DFT results

[HSE06] Zn4S2SeTe (space group Pm): cell volume = 183.3 Å³, number of formula units Z = 1, volume per atom = 22.91 Å³
[r2SCAN] Tl2CuAsCl6 (space group Fm-3m): cell volume (Z = 4) = 984.4 Å³, volume per atom = 24.61 Å³
[r2SCAN] Zr3Pd4 (space group R-3): cell volume (hexagonal axes) = 758.5 Å³, number of atoms in the cell = 42
[r2SCAN] SrCu3Sb2 (space group C2/m): cell volume = 507.4 Å³, number of atoms in the cell = 24, volume per atom = 21.14 Å³